SnPb3Ge4 [Amm2] by PET-MAD-S 1.6 (machine-learned potential) → volume of the conventional unit cell 503.0 Å³, number of formula units Z 2
C (carbon) [R-3m] by rev-vdW-DF2 → volume of the conventional unit cell (hexagonal axes) 107.5 Å³, number of atoms in the cell 12, volume per atom 8.958 Å³